First-principles data

Li3B2O4F [P21, #4], wavelength: 1064 | at 1064 nm, r2SCAN carried to HSE06's gap by Miller's rule | largest phase-matched effective d at 1064 nm 0.69 pm/V | phase-matched d²/n³ at 1064 nm 0.14 pm²/V² | powder's d at 1064 nm 0.54 pm/V | largest d for like polarisations at 1064 nm 0.84 pm/V